crystal  symmetry  case  method  remark  result
AgScW2O8  P1  -  r2SCAN meta-GGA  -  hole effective mass at 13° from [111] 1.4 m0; hole effective mass at 14° from [01−1] 4.5 m0; hole band mass in a direction inclined at 12° to [100] 6.7 m0
Fe3Co4Ge  P4/mmm, tetragonal  at 2 GPa  PET-OMat-S (machine-learned potential)  -  lowest ω_opt(Γ) (< 0 if imaginary) 125.1 cm⁻¹
La4FeIn  Immm, orthorhombic  -  r2SCAN meta-GGA  -  volume dependence of the magnetic moment, ∂ln m/∂ln V 1.34
Pb2O3  P2_1/c, monoclinic  Vac(O) defect, at (0.37, 0.13, 0.76) on a 4e lattice site  r²SCAN with HSE06 band edges  further charges may be stable  (0/-2) defect level above the top of the valence band 1.82 eV; (0/-2) defect level below the bottom of the conduction band 0.17 eV
MnP2O7  P21/c  -  HSE06 hybrid DFT  -  computed band gap 3.70 eV
TiGe2/AlN(0001) stack  -  -  r²SCAN with HSE06 band edges  this method failed its lab check  φ_Bn 2.78 eV; φ_Bp 2.83 eV
amorphous Si0.56La0.29B0.15Ox  -  -  r2SCAN meta-GGA  a learned potential made the glass  total dielectric constant (electronic + ionic) 10.5
Cu2ZrSi  Cmcm, orthorhombic  -  r2SCAN meta-GGA  -  atomic volume 14.5 Å³ per atom
Na(111) (Im-3m) on Ti2O(0001) (P-3m1)  -  -  r²SCAN+rVV10  -  work of separation 1.34 J m-2; minimum interfacial distance 2.30 Å; work function difference (film minus the substrate) -2.62 eV
La2Pt4In3Ge  P-4m2  -  r2SCAN meta-GGA  -  Re(ε) at 633 nm -5.7; ε_2 at 633 nm 14
Na6BeO4  P6_3mc, hexagonal  -  r2SCAN meta-GGA  -  average Bader charge of Na 0.83 e; average Bader charge of Be 1.74 e; average Bader charge of O -1.68 e
o-HfO2  Pca2_1, orthorhombic  La(Hf)–Y(Hf)  HSE06 hybrid DFT  the host may rearrange around La_Hf–Y_Hf(+2); the host may rearrange around La_Hf–Y_Hf(+1)  (+2/+1) defect level above the top of the valence band 0.42 eV; (+2/+1) defect level below the bottom of the conduction band 5.67 eV
C11H10O5  P21  -  r²SCAN+rVV10  -  elastic constant C11 19.1 GPa; elastic constant C12 7.9 GPa; elastic constant C13 11.2 GPa; elastic constant C22 83.8 GPa; elastic constant C23 3.7 GPa; elastic constant C33 31.4 GPa
Nd3Au3Bi4  I-43d, cubic  -  r²SCAN+rVV10  -  phonon free energy at 50 K 15 meV atom⁻¹; phonon free energy at 100 K 6 meV atom⁻¹; phonon free energy at 200 K -26 meV atom⁻¹; phonon free energy at 298 K -70 meV atom⁻¹; phonon free energy at 600 K -251 meV atom⁻¹; phonon free energy at 1000 K -551 meV atom⁻¹
Cs2PbCrCl6  I4/m  -  r²SCAN+U+rVV10  -  ΔE_f -1.77 eV per atom
Mn2Fe5Al  I4/mmm, tetragonal  -  HISS  -  computed band gap 0.00 eV